Q: What does r2SCAN give for Sc2ZnN (scandium zinc nitride) [Cmcm, no. 63] (remark: metallic, and in good metals electrons carry most of the heat)?
A: The K/μ is 2.00, the longitudinal wave speed cL is 6.39 km/s, the shear wave velocity is 3.50 km/s, the average sound speed v_avg is 3.90 km/s, the Debye temperature is 471 K and the κL,min is 1.2 W m⁻¹ K⁻¹.

Q: What does r2SCAN+rVV10 give for P-3m1 PtSe2(0001) on Cmcm CaAg(001)?
A: The separation work is 1.28 J m-2, the minimum atom–atom distance between film and substrate is 2.64 angstrom and the ΔΦ (PtSe2 relative to CaAg) is 1.80 eV.

Task: estimate the r2SCAN result for La3Cu2Zn7 intermetallic [R-3m, no. 166].
Answer: ħω_p (intraband, unscreened) 3.77 eV, lowest bare plasma energy over all polarisations 3.69 eV, lowest plasmon frequency 12.06 eV, localized surface plasmon resonance quality factor −ε1/ε2 at 633 nm 0.39, αs (opaque sample) 32 % and T_vis of a 10 nm film 21 %

Q: What does r2SCAN give for Mo2GaC MAX phase [P63/mmc, no. 194] (remark: without LO-TO splitting)?
A: The highest optical phonon frequency at Γ is 609 cm-1.

Q: What does LDA give for HfZrZn4 intermetallic [F-43m, no. 216]?
A: The mean density of states in a window of roughly ±0.4 eV centred on EF is 0.922 states/eV per atom.

Q: What does r2SCAN give for Hf6SiBi2 [P-62m, no. 189]?
A: The mean Bader charge on hafnium atoms is 0.93 e, the mean Bader charge on silicon atoms is -2.22 e and the mean Bader charge on bismuth atoms is -1.68 e.

Task: estimate the r2SCAN with HSE06 band edges result for a Ni-for-Mg substitution (NiMg) in MgZn3S4 (magnesium zinc sulfide) [P-43m, no. 215].
Answer: unpaired electron number in the q = +1 state 3, unpaired electron number in the q = 0 state 2 and unpaired electron number in the q = -1 state 1

Q: What does vdW-DF3-opt1 give for C6H10ClNPbS2 [P-1, no. 2]?
A: The CBM effective mass is 1.52 m_0.